Task: estimate the r²SCAN+U and HSE06 result for Ta₃W(PO₄)₆ (space group No. 146) (remark: signs depend on the cell's orientation).
Answer: piezoelectric charge constant (d11) 0.2 pC/N, piezoelectric charge constant (d14) 1.0 pC/N, piezoelectric charge constant (d15) -0.7 pC/N, piezoelectric charge constant (d22) -0.7 pC/N, piezoelectric charge constant (d31) -1.1 pC/N and piezoelectric charge constant (d33) 1.4 pC/N